Computed values

Q: What does r2SCAN meta-GGA give for Ba2 Cl2 Mg1 O2 (I4/mmm)?
A: The magnetization M is 0.00 Bohr magnetons per atom.